Calculated properties

According to r²SCAN + SOC, n-type conduction in Ba4SbPO [I4mm] (remark: The undoped crystal's own electrons and holes change the coefficient by 10 μV/K or more up to 10¹⁸ per cm³ at 900 K, and the second set's often at heavier doping and lower temperature too. Those values hang on the gap, and on giving electrons and holes the same relaxation time. r2SCAN usually makes a gap too narrow. HSE06 gives these bands a gap of 1.07 eV) has a thermopower S with 1e+18 carriers/cm³ at 600 K of -449 μV K⁻¹, a thermopower S with 1e+19 carriers/cm³ at 600 K of -257 μV K⁻¹ and a thermopower S with 1e+20 carriers/cm³ at 600 K of -101 μV K⁻¹. At the r2SCAN level, Ca3Sn2O7 [Cmcm] shows a D_calc of 4.95 g/cm3. At the r²SCAN+rVV10 level, Tl3Sm2TbS6 [C2/m] shows an effective hole mass along the ab-plane normal of 0.21 m₀, a hole eff. mass (b direction) of 0.55 m₀ and a hole effective mass along a of 0.55 m₀. At the optB86b-vdW level, the neutral Ag vacancy (5-fold site) in SrAg4 [I4/mmm] (25-atom supercell, Ag-rich conditions) (remark: doubtful: it includes the strain energy of another functional's geometry) shows an E_form of 0.57 eV. At the r²SCAN+rVV10 shifted to the HSE06 gap level, Tl2Tm2PaSe6 [C2/m] (remark: 4f levels left out) shows a calculated absorption onset energy minus bandgap of 0.06 eV, a photon energy at which the direct absorption coefficient reaches 10 μm⁻¹ of 4.29 eV, a linear absorption coefficient (direct transitions, 589 nm) of 0.00 per μm and a limiting efficiency of a 0.5-micrometre-thick solar cell based on the direct absorption spectrum of 12.9 %. According to r²SCAN+rVV10, SrPtSb [P-6m2] (remark: without LO-TO splitting) has a highest optical phonon frequency at Γ of 192 cm-1. According to r2SCAN, RbGaH2 [Pnma] has a modulus of the gallium nuclear quadrupole coupling e²Qq/h of 23.1 MHz and a highest NQR transition frequency for Ga of 12.1 MHz. According to r2SCAN, NiRuIr6 [P4/mmm] has an atomization energy per atom with SOC of 6.14 eV/atom.